First-principles data

- HfNiIrSn (space group No. 216): r2SCAN enthalpy of formation -0.55 eV/atom
- ScNbOSe3 (space group No. 166): r²SCAN+rVV10 enthalpy of formation -1.67 eV/atom
- Y2SnS4 (space group No. 12): r²SCAN+rVV10 enthalpy of formation -1.79 eV/atom
- Zr3IrCoNiAl3 (space group No. 190): SevenNet-0 (machine-learned potential) enthalpy of formation -0.73 eV/atom
- Ba2CaIr3O12 (space group No. 12): r2SCAN enthalpy of formation -1.59 eV/atom
- WMo2GaB3 (space group No. 63): r2SCAN enthalpy of formation -0.39 eV/atom
- FeCoSi (space group No. 194): PBEsol enthalpy of formation -0.43 eV/atom
- Cd5ZnS4Te2 (space group No. 8): PET-MAD-S 1.6+D3(BJ) (machine-learned potential) enthalpy of formation -0.74 eV/atom
- GeO (space group No. 51): r²SCAN+rVV10 enthalpy of formation -1.05 eV/atom [measured: GeO (phase not stated): formation enthalpy = -261.9 kJ/mol (298.15 K, brown form)]
- Si17As12 (space group F-43m): HSE06 enthalpy of formation 0.12 eV/atom
- AgSnBi2Te4 (space group No. 10): r²SCAN-L enthalpy of formation -0.15 eV/atom
- RbAgHgTe2 (space group No. 119): HSE06 enthalpy of formation -0.55 eV/atom
- GaSiPS (space group No. 156): r²SCAN+rVV10 enthalpy of formation -0.45 eV/atom
- Zn2SnSiP4 (space group I-4): r²SCAN+rVV10 enthalpy of formation -0.32 eV/atom
- TiZn3 (space group No. 194): MACE-MPA-0 (machine-learned potential) enthalpy of formation -0.19 eV/atom
- AuInSb (space group R-3m): LDA (remark: doubtful: it includes the strain energy of another functional's geometry) enthalpy of formation -0.11 eV/atom
- Ho3N2Se (space group P-3m1): r2SCAN enthalpy of formation -1.99 eV/atom
- Li2SiO3 (space group No. 36): r²SCAN0 enthalpy of formation -2.79 eV/atom [measured: formation enthalpy = -1649.5 kJ/mol (single crystal, 298.15 K)]
- Sc5AlN6 (space group No. 47): SevenNet-0 (machine-learned potential) enthalpy of formation -1.80 eV/atom
- Sc4Bi3Sb (space group P2/c): r²SCAN+rVV10 enthalpy of formation -0.93 eV/atom
- Ca2GaIrO6 (space group No. 12): r2SCAN enthalpy of formation -2.14 eV/atom
- Sb8Se3S9 (space group No. 2): HSE06+D3 enthalpy of formation -0.29 eV/atom
- Sr2ZnP2 (space group No. 36): HSEsol enthalpy of formation -1.06 eV/atom
- Nb2MoGa2 (space group P4/mbm): r2SCAN enthalpy of formation -0.34 eV/atom
- PN2H (space group No. 19): r2SCAN enthalpy of formation -0.48 eV/atom
- Ca2MgCdAs2Cl2 (space group No. 156): r2SCAN enthalpy of formation -1.59 eV/atom
- Zr4PdN2 (space group Cmcm): r2SCAN enthalpy of formation -1.35 eV/atom
- SrHfF6 (space group No. 166): LDA (remark: doubtful: it includes the strain energy of another functional's geometry) enthalpy of formation -4.04 eV/atom
- orthorhombic NdMnO3: r²SCAN+U enthalpy of formation -2.97 eV/atom
- KNaTl2Cl4 (space group P2/m): PBEsol enthalpy of formation -1.43 eV/atom
- Ti4Mo2Ga3C3 (space group C2/c): r2SCAN enthalpy of formation -0.68 eV/atom
- FrCaBO3 (space group No. 198): r2SCAN enthalpy of formation -2.75 eV/atom